Computed values

Cu4AuZn8 (I4/mmm)
functional: r2SCAN
states at the Fermi level per eV per atom of its element (Cu 3d): 0.047
states at the Fermi level per eV per atom of its element (Au 5d): 0.041
states at the Fermi level per eV per atom of its element (Zn 3d): 0.004

Ca2CuAu6 (P-3m1)
functional: r2SCAN
states at the Fermi level per eV per atom of its element (Ca 3d): 0.32
states at the Fermi level per eV per atom of its element (Cu 3d): 0.13
states at the Fermi level per eV per atom of its element (Au 5d): 0.12

Rh3Zn5 (I4/mmm)
functional: r2SCAN
states at the Fermi level per eV per atom of its element (Rh 4d): 0.31
states at the Fermi level per eV per atom of its element (Zn 3d): 0.010

Mg6Au5Sn (Immm)
functional: r2SCAN
states at the Fermi level per eV per atom of its element (Au 5d): 0.045
states at the Fermi level per eV per atom of its element (Sn 5s): 0.044
states at the Fermi level per eV per atom of its element (Sn 5p): 0.49

Ba2Pt4CuZn3 (P-4m2)
functional: r2SCAN
states at the Fermi level per eV per atom of its element (Ba 5d): 0.25
states at the Fermi level per eV per atom of its element (Pt 5d): 0.15
states at the Fermi level per eV per atom of its element (Cu 3d): 0.13
states at the Fermi level per eV per atom of its element (Zn 3d): 0.006

Zr3Ti2Sn3 (P6_3/mcm)
functional: r2SCAN
states at the Fermi level per eV per atom of its element (Zr 4d): 0.60
states at the Fermi level per eV per atom of its element (Ti 3d): 1.06
states at the Fermi level per eV per atom of its element (Sn 5s): 0.003
states at the Fermi level per eV per atom of its element (Sn 5p): 0.065

Pd2ZnIn (Fm-3m)
functional: r2SCAN
states at the Fermi level per eV per atom of its element (Pd 4d): 0.23
states at the Fermi level per eV per atom of its element (Zn 3d): 0.007
states at the Fermi level per eV per atom of its element (In 5s): 0.074
states at the Fermi level per eV per atom of its element (In 5p): 0.49

CuFeCrTe4 (P4_122)
functional: r2SCAN
states at the Fermi level per eV per atom of its element (Cu 3d): 0.17
states at the Fermi level per eV per atom of its element (Fe 3d): 0.62
states at the Fermi level per eV per atom of its element (Cr 3d): 0.26
states at the Fermi level per eV per atom of its element (Te 5s): 0.019
states at the Fermi level per eV per atom of its element (Te 5p): 0.43